Calculated properties

compound & space group & theory & L* value & a* coordinate in CIELAB color space & yellowness (b*) & chroma C* \\
\hline
Al$_{6}$Au$_{2}$Ca$_{2}$Si$_{3}$ & I4mm & r2SCAN & 77 & 0.00 & -5 & 5 \\
Pt$_{4}$LaSr & F-43m & r2SCAN & 80 & 5 & 11 & 12 \\
TiGdGe & I4/mmm & r2SCAN & 74 & -2 & 7 & 8 \\
Y2Ir3PtSi4 & P-4m2 & r2SCAN & 76 & 0.00 & 11 & 11 \\
manganese mononitride (MnN) & F-43m & r2SCAN & 76 & 0.00 & 11 & 11 \\
PdNb$_{4}$Ta$_{5}$ & P4/mmm & r2SCAN & 80 & 2 & 7 & 7 \\
In$_{2}$Pd & Fddd & r2SCAN & 84 & 0.00 & 2 & 2 \\
ScRu2Al2 & P4/mbm & r2SCAN & 75 & 2 & 2 & 3 \\